Computed values

With r2SCAN, we obtain for corundum-type Mg4Ta2O9 (P-3c1, #165) a strongest infrared line wavenumber of 626 1/cm, an absolute infrared intensity of the most intense band of 2099 km/mol, an IR intensity summed over all modes of 12268 km/mol and a highest infrared-active longitudinal optical mode frequency of 809 1/cm.
Calculations on CePt4Ge12 (Im-3, #204) with r2SCAN yield a logarithmic volume derivative of the magnetic moment of 0.70 and a bulk modulus −V(∂P/∂V) of 117 GPa.
Calculations on NaCrTe2 (Fd-3m) with r²SCAN+rVV10 yield a modulus of rigidity of 28 GPa and a Young modulus of 70 GPa.
Calculations on body-centered tetragonal In(101) deposited on tetragonal Ta2B(001), lattice match 3 with r²SCAN+rVV10 yield a work per unit area to separate the interface into two free surfaces of 2.51 J/m2, a shortest nearest-neighbour distance across the interface of 2.88 Å and a V_CPD of -1.15 eV.
With PBEsol, we obtain for InGa4As5 (I-4m2) a cell volume per atom of 23.7 A^3/atom.
With r2SCAN, we obtain for Sc2AsSb (P63/mmc) an incompressibility of 80 GPa.
Calculations on Ti2MoCu (P4/mmm, #123) with r2SCAN yield a near-Fermi-level density of states (DOS, window half-width ≈ 0.2 eV) of 0.943 states/eV per atom and an average Fermi velocity of 3.307 10⁵ m/s.
With BEEF-vdW, we obtain for a neutral titanium vacancy (V_{Ti}) in TaTi4C5 (I4/m, #87) (relative to the pure elements, supercell of 30 atoms) (remark: doubtful: it includes the strain energy of another functional's geometry) a formation energy E_f of 7.68 eV.